Simulation summary

- C8H8Br2 (P21/c): HSE06 calculated minimum direct band gap 4.07 eV, bandgap calculated with spin–orbit coupling (SOC) 3.90 eV